DFT-r2SCAN predicts that YAg2Si2 (space group I4/mmm, No. 139) has a (ρλ)_c of 21.07 10⁻¹⁶ Ω m².